Computed values

δ-hafnium nitride, at 4.5 gigapascals
functional: PBE+SOC
density of electronic states g(E) within roughly 0.2 eV on either side of the Fermi level: 0.296 states/eV per atom
Fermi velocity averaged over the Fermi surface: 10.88 10⁵ m/s